Compound	Space group	Theory	Result
BiN₂SSc₄	P6̄m2, No. 187	r²SCAN	interband ε2 at 0.5 eV 28; interband ε2 at 0.75 eV 41; interband ε2 at 1 eV 40; interband ε2 at 1.25 eV 22; interband ε2 at 1.5 eV 15; interband ε2 at 2 eV 8.3
Cr₃Hf₂Pt	R3̄m, No. 166	mBEEF	calculated band gap Eg 0.00 eV
As₄Ba₅	Cmce, No. 64	r²SCAN+rVV10 shifted to the HSE06 gap	long-wavelength refractive index 2.95; ion-clamped dielectric constant 8.68; refractive index at a wavelength of 589 nm 3.63; birefringence Δn at long wavelengths 0.023; birefringence Δn at 589 nm 0.238; absorption threshold for vertical transitions at α = 1 μm⁻¹ 1.56 eV
ClFe₂H₃O₃	C2/m, No. 12	r²SCAN+U	hull distance 0.0 meV/atom; D_calc 3.20 g/cm^3